Computed values

PBE gives Cr4BiAgO14 in I4 a cell volume (40 atoms) of 617.6 Å³.
PBEsol gives PtNi in P-3m1 a volume of the conventional unit cell of 52.38 Å³, a number of formula units Z of 2 and a volume per atom of 13.09 Å³.
PBEsol gives CuCoNb2 in I4/mmm a conventional cell volume (Z = 4) of 225.8 Å³.
MEAM (force field) predicts that NiCo2Fe5 in P42/mmc has a cell volume of 185.6 Å³ and a number of formula units Z of 2.